HSE06 hybrid DFT predicts that Al_i in MgO (remark: further charges may be stable) has a charge-state transition level (3+/2+) referenced to the VBM of 4.41 eV, a charge-state transition level (3+/2+) under the CBM of 2.13 eV, a charge-state transition level (2+/+) referenced to the VBM of 4.62 eV, a charge-state transition level (2+/+) under the CBM of 1.93 eV, a charge-state transition level (+/0) referenced to the VBM of 6.49 eV and a charge-state transition level (+/0) under the CBM of 0.05 eV.
r2SCAN meta-GGA gives the Sc3Se(010) surface (Cmcm) a ΔE_ads of undissociated NH3 at the r²SCAN level of -1.18 eV.
r2SCAN+rVV10 predicts that C12H22N2O3S (Pc) has an E_hull of 112 meV per atom, a cohesive energy per atom of 4.42 eV/atom and a theoretical density of 1.34 g/cm3.
r2SCAN+rVV10 predicts that a-IGZO (Ga:In:Zn = 54:26:20) (remark: a learned potential made the glass; this method failed its lab check; its conductivities tend to be low) has an Allen–Feldman thermal conductivity κAF at 300 K of 0.794 W m-1 K-1 and an α(300 K) of 0.312 mm²/s.